DFT results

When AlGa2N3 (P3m1) is calculated with PET-OMat-S (machine-learned potential), the volume of the unit cell is 68.29 Å³, the number of atoms in the cell is 6 and the volume per atom is 11.38 Å³.

When CaBaSbH (P63mc) is calculated with DFT-PBEsol, the volume of the conventional unit cell (8 atoms) is 250.6 Å³.

When HT-CoLiO2 is calculated with LDA+U, the unit cell volume (hexagonal axes, 12 atoms) is 92.90 Å³.

We ran DFT-PBEsol on PbSbAsO6 (P-31c) and found that its cell volume (18 atoms) is 247.2 Å³.

When ZrTiGe2Sb2 (P4mm) is calculated with DFT-PBEsol, the unit cell volume is 116.7 Å³ and the number of formula units Z is 1.

When Mn3Li2O2Se2 (P21/m) is calculated with DFT-r2SCAN, the cell volume (18 atoms) is 266.6 Å³.

When PbPdPt2O6 (Cmmm) is calculated with DFT-HSE06, the unit-cell volume (Z = 2) is 245.4 Å³.

We ran DFT (LDA) on Al2B2P3N (P-6m2) and found that its volume of the unit cell (8 atoms) is 140.1 Å³.

We ran DFT-r2SCAN on ordered GaP0.4As0.6 (Imm2) and found that its volume of the conventional unit cell (20 atoms) is 434.0 Å³ and its volume per atom is 21.70 Å³.

When PtSnTiS6 (P3m1) is calculated with r2SCAN+D3(BJ), the volume of the conventional unit cell (Z = 1) is 183.6 Å³ and the volume per atom is 20.40 Å³.

When Zn3MgSe4 (Pm) is calculated with DFT-HSE06, the volume of the unit cell is 191.8 Å³ and the number of formula units Z is 1.

We ran DFT-r2SCAN on Al2Ga8Be6Mg3N16 (P-3m1) and found that its unit cell volume is 344.1 Å³, its number of atoms in the cell is 35 and its volume per atom is 9.830 Å³.

When V2Mg3O8 (R-3m) is calculated with SevenNet-l3i5 (machine-learned potential), the conventional cell volume (hexagonal axes) is 453.5 Å³ and the number of formula units Z is 3.

When GaAlCuPt4La (P2/m) is calculated with DFT-PBEsol, the unit cell volume (16 atoms) is 272.1 Å³.

When BiAu6In3Sb2 (Cm) is calculated with DFT-r2SCAN, the unit cell volume (Z = 2) is 567.3 Å³.

We ran DFT (LDA) on BaZnOS (P3m1) and found that its unit cell volume is 80.70 Å³ and its number of formula units Z is 1.

When K4H2ClBr (P2/m) is calculated with DFT (LDA), the cell volume (8 atoms) is 205.4 Å³ and the volume per atom is 25.68 Å³.

We ran PET-OMAD-S+D3(BJ) (machine-learned potential) on C14H24Ge2 (C2/m) and found that its cell volume is 745.9 Å³ and its number of formula units Z is 2.

We ran SevenNet-0 (machine-learned potential) on Zn3Se2Te (P3m1) and found that its unit-cell volume (Z = 1) is 153.1 Å³.

When ScAgCs2Cl6 (Fm-3m) is calculated with DFT-r2SCAN, the cell volume V (40 atoms) is 1148 Å³ and the volume per atom is 28.70 Å³.

We ran MS2 on ordered Cd0.5Hg0.5O (P63/mmc) and found that its cell volume is 132.7 Å³ and its number of atoms in the cell is 8.

When PbHfSrBaO6 (Pmm2) is calculated with MACE-MPA-0 (machine-learned potential), the volume of the unit cell (10 atoms) is 153.0 Å³.

We ran r2SCAN+rVV10 on PbNaBrF2 (Cmcm) and found that its conventional cell volume is 394.4 Å³ and its number of atoms in the cell is 20.

When ZrSi3C2Ge2 (Amm2) is calculated with DFT-PBEsol, the cell volume (Z = 2) is 261.7 Å³.

When V2HfC2 (R-3m) is calculated with SevenNet-l3i5 (machine-learned potential), the volume of the conventional unit cell (hexagonal axes, 15 atoms) is 176.5 Å³ and the volume per atom is 11.77 Å³.

When Fe4Co3 (R-3m) is calculated with PET-OMat-S (machine-learned potential), the volume of the conventional unit cell (hexagonal axes, 21 atoms) is 241.0 Å³ and the volume per atom is 11.47 Å³.

When ErFeC2 (Amm2) is calculated with DFT-r2SCAN, the cell volume V is 95.52 Å³ and the number of atoms in the cell is 8.

We ran r2SCAN+rVV10 on AgTlCs2Br4 (Cmcm) and found that its unit-cell volume (Z = 4) is 1180 Å³.

We ran PBE+D3(BJ) on hexagonal CdS and found that its volume of the conventional unit cell (4 atoms) is 100.7 Å³.

We ran MACE-MPA-0 (machine-learned potential) on SnIn2Sb (R3m) and found that its cell volume (hexagonal axes, Z = 3) is 365.0 Å³.

We ran mBEEF on In4Rh3 (R-3m) and found that its unit cell volume (hexagonal axes) is 380.9 Å³ and its number of formula units Z is 3.

When YAlGa4N6 (Cm) is calculated with DFT-PBE, the cell volume is 300.1 Å³ and the number of atoms in the cell is 24.